First-principles data

r2SCAN predicts that orthorhombic AlSc5N6 (Pmmm) (remark: doubtful) has a conduction-band effective mass of 0.29 m0.
r2SCAN gives tetragonal AlCrP (I4mm) a conduction-band effective mass of 0.63 m0.